NaTl5Sr9O12 in P31m | the study of doping limits (r2SCAN+rVV10, against HSE06's band edges) | p-type doping limit above the valence-band top: 0.62 eV | n-type doping limit below the conduction-band bottom: 1.02 eV | lower doping limit: 0.62 eV
Rb2AgAs3Se6 in P21/c, F on Se's site, site 4e at 0.09 0.24 0.05 | r2SCAN+rVV10 with HSE06 band edges | transition level above valence band (+1/-1): 1.22 eV | transition level below conduction band (+1/-1): 0.93 eV